DFT results

formula  functional  result
C2/m Y2Si2O7(110) on F-43m AlAs(110)  r2SCAN+rVV10  interface separation energy 0.97 J/m²; shortest nearest-neighbour distance across the interface 1.75 Å; interface dipole barrier -1.43 eV
Re (10-10) (P63/mmc) on top of HgPo (100) (Fm-3m)  r2SCAN+rVV10  interface separation energy 2.50 J/m²; shortest nearest-neighbour distance across the interface 2.78 Å; ΔΦ (Re relative to HgPo) -0.15 eV